Na2CaVO(PO4)2 in Pnma, orthorhombic was studied in r²SCAN+U, where its magnetisation equals 0.067 T.
A (110)-oriented slab of MgScGa (thickness ≈ 9 Å) was studied in HSE06, where its electron affinity equals 3.75 eV.
a MgMoN2 (10-10) (P63/mmc)/ZnSiAs2 (100) (I-42d) junction was studied in r²SCAN+rVV10 with HSE06 band edges, where its valence offset (film less substrate) equals 1.23 eV and its conduction offset (film less substrate) equals 0.814 eV.
Within r²SCAN+rVV10, K3Pa2PuSe6 in C2/m is found to have a sizes of spin moments (with spin-orbit coupling, Pa) of 1.12 μB and a sizes of spin moments (with spin-orbit coupling, Pu) of 4.94 μB.
Within r2SCAN, YPtGa in Pnma, orthorhombic is found to have a rms displacement at 298 K (Y, a) of 0.084 Å, a rms displacement at 298 K (Y, b) of 0.089 Å, a rms displacement at 298 K (Y, c) of 0.086 Å, a rms displacement at 298 K (Pt, a) of 0.093 Å, a rms displacement at 298 K (Pt, b) of 0.077 Å and a rms displacement at 298 K (Pt, c) of 0.084 Å.
Within r²SCAN shifted to the HSE06 gap + spin-orbit coupling, CsBiSnBr6 in P312, trigonal is found to have a calculated onset above band gap of 0.21 eV, an onset of direct absorption at 10 per μm of 3.29 eV, a direct absorption at 589 nm of 0.00 per μm and an efficiency of an ideal solar cell 0.5 μm thick by direct absorption of 7.9 %.
Cd5Te4S in R3m was studied in r²SCAN+rVV10, where its lattice thermal conductivity along a at 300 K by the Boltzmann equation in r2SCAN equals 3.23 W/(m K), its lattice thermal conductivity along b at 300 K by the Boltzmann equation in r2SCAN equals 3.23 W/(m K), its lattice thermal conductivity along c at 300 K by the Boltzmann equation in r2SCAN equals 2.91 W/(m K), its free path beyond which half of the heat is carried at 300 K by the Boltzmann equation in r2SCAN equals 109.4 nm, its mean lattice thermal conductivity with one isotope of each element at 300 K by the Boltzmann equation in r2SCAN equals 3.16 W/(m K) and its share of the heat-carrying phonons' scattering that is by four-phonon collisions at 300 K by the Boltzmann equation in r2SCAN equals 33.6 %.
Within HSE06, AcGaF6 in R-3m, rhombohedral (at 4 GPa) is found to have a change in volume of -3.458 %.
Within r2SCAN, Lu2RuCu3Si4 in Pma2, orthorhombic (spin polarisation off) is found to have a density of 8.17 g/cm³, a cohesive energy of 5.18 eV/atom and a states at Fermi level of 0.289 per eV per atom.
Within HSE06, Al4InNPAs3 in Cm is found to have a calculated band gap of 1.45 eV.
Within r2SCAN, a configurationally random alloy of La3Ir0.875Nb0.125O7 in Cmcm, orthorhombic is found to have a volume of 14.6 Å³/atom.
Mg3MnO4 in Pmmm, orthorhombic was studied in r²SCAN+U, where its mean Bader basin volume (Mg) equals 4.6 Å³, its mean Bader basin volume (Mn) equals 9.1 Å³ and its mean Bader basin volume (O) equals 13.8 Å³.
C12H16CdN2S8 in C2/m (+1.6% biaxial strain in the (010) plane) was studied in rVV10, where its mean electron effective mass equals 1.66 m_e.
Within r2SCAN, In2TeS4 in I4/m is found to have a volume of 26.7 Å³/atom.
SnGeO4 in P2/c (temperature: 300, bands: hse06, carriers: electrons, doping: 19) was studied in r²SCAN's bands fitted to HSE06's (with spin-orbit coupling), where its band gap of the bands used, in HSE06 with spin-orbit coupling equals 3.53 eV.
Within r²SCAN+U+rVV10, Tl2CaMnCl6 in R-3 is found to have a formation energy of -1.78 eV/atom.
Within r2SCAN, Au2In2Ga in P21/m, monoclinic is found to have a nearest neighbours (Au–Ga) of 2.66 Å and a nearest neighbours (Au–In) of 2.71 Å.
La2Ru3CoGa4 in P-4m2, tetragonal was studied in optB88-vdW, where its density of states within about 0.2 eV of the Fermi level equals 0.496 states/eV per atom.
orthorhombic Ba2SiP4 was studied in r²SCAN+rVV10, where its energy above hull equals 11 meV/atom, its cohesive energy equals 4.31 eV/atom and its density equals 3.90 g/cm³.
Within an optimally tuned hybrid (PBE-based), AlTaO4 in Pbcn is found to have a tuned share of exact exchange at short range of 27.1 % and a spread of the Wannier function that it's tuned on of 1.00 Å².
Within r²SCAN+rVV10, a Co2FeAl (100) (Fm-3m)/Sr3Sn2O7 (100) (Cmcm) stack is found to have a shortest distance across of 2.01 Å and an interface dipole of 2.84 eV.
Sr2RuPdN in P4/mmm was studied in r2SCAN, where its interband ε2 (0.5 eV) equals 36, its interband ε2 (0.75 eV) equals 41, its interband ε2 (1 eV) equals 26, its interband ε2 (1.25 eV) equals 18, its interband ε2 (1.5 eV) equals 11 and its interband ε2 (2 eV) equals 7.7.
An interstitial lithium atom in calcium diselenite in Pbca, orthorhombic (in the growth regime where the defect forms most readily) was studied in r²SCAN with HSE06 band edges (remark: further charges may be stable), where its formation energy with Fermi level at valence band top (charge +1) equals -0.95 eV.
La2Br5 in P21/m was studied in HSE06, where its sizes of the largest moments within atomic spheres (La) equals 0.18 μB.